DFT results

When Ga4Cu5Ba2 (Fmmm, No. 69) is calculated with r2SCAN, the width of the hyperbolic frequency range is 0.00 eV and the ⟨ε_2^inter⟩ (800–2500 nm) is 27.